Simulation summary

At the PET-OMat-S (machine-learned potential) level, Sc3Co6ZnIn2 (C2/m) shows a conventional cell volume (24 atoms) of 346.7 Å³.

According to DFT-r2SCAN, SmCuP2 (I4/mmm) has a unit-cell volume of 281.4 Å³ and a number of atoms in the cell of 16.

At the GFN1-xTB (tight binding) level, silicon carbide (Cm) (remark: doubtful: it relaxed to a cell whose proportions differ from the given one's by over 8%) shows a cell volume (12 atoms) of 134.6 Å³ and a volume per atom of 11.22 Å³.

At the PET-MAD (a learned potential that was trained on r2SCAN), at its own relaxed structure and not DFT's level, 3R-zirconium dichloride shows a unit cell volume (hexagonal axes) of 202.7 Å³ and a number of formula units Z of 3.

At the PET-OMat-S (machine-learned potential) level, AuPdSb (F-43m) shows a volume of the conventional unit cell (Z = 4) of 263.4 Å³.

At the DFT-HSE06 level, TaIrGa5 (P4/mmm) shows a cell volume V (Z = 1) of 114.6 Å³.

At the r2SCAN+U level, NaFe11O16 (C2) shows a volume of the conventional unit cell (56 atoms) of 613.8 Å³.

According to DFT (LDA), InLaPt2Al2 (P-3m1) has a volume of the conventional unit cell (Z = 1) of 115.8 Å³.

According to r2SCAN+rVV10, Cs2BaHgBr6 (P2_1/c) has a volume of the unit cell (20 atoms) of 778.0 Å³.

At the DFT-r2SCAN level, Fe5As (Cmmm) (remark: doubtful: it relaxed to a cell whose proportions differ from the given one's by over 8%) shows a cell volume V (Z = 2) of 147.5 Å³ and a volume per atom of 12.29 Å³.

At the DFT-PBEsol level, CrB-type scandium monosilicide shows a volume of the conventional unit cell of 141.2 Å³ and a number of atoms in the cell of 8.

At the DFT-HSE06 level, Li3CuS2 (Ibam) shows a unit cell volume of 385.7 Å³, a number of formula units Z of 4 and a volume per atom of 16.07 Å³.

At the r2SCAN+rVV10 level, NiWB2 (Pm) shows a conventional cell volume of 36.94 Å³ and a number of formula units Z of 1.

According to r2SCAN+rVV10, Li2ZnSiSe4 (Pmn2_1) has a conventional cell volume of 356.6 Å³ and a number of atoms in the cell of 16.

According to DFT-r2SCAN, LaRe4P12 (Im-3) has a cell volume V (34 atoms) of 558.3 Å³.

At the PET-OMAD-S (machine-learned potential) level, Ag6CSe (P-6m2) shows a cell volume V of 136.7 Å³ and a number of formula units Z of 1.